formula, symmetry, theory, remark, result
Sr2Sc2O5, P4/mmm, DFT-r2SCAN, -, conventional cell volume 129.8 Å³; number of atoms in the cell 9
WNbSi4, I41/amd, PET-MAD-S 1.6 (machine-learned potential), -, conventional cell volume (Z = 4) 333.2 Å³
Pb2SeTe, P-1, DFT-PBEsol, doubtful: it relaxed to a cell whose proportions differ from the given one's by over 8%, conventional cell volume 246.5 Å³; number of atoms in the cell 8
Nb7Au, P4/mmm, r2SCAN+SOC, -, conventional cell volume 143.1 Å³; number of formula units Z 1; volume per atom 17.88 Å³